First-principles data

## orthorhombic SrRuSb2 (Cmcm)
r²SCAN results
E_f: -0.56 eV atom⁻¹

## tetragonal La2AgSn (P4/mmm)
r²SCAN results
CIE L*: 75
CIELAB a*: 3
CIELAB yellow-blue coordinate b*: 4
chroma C*: 5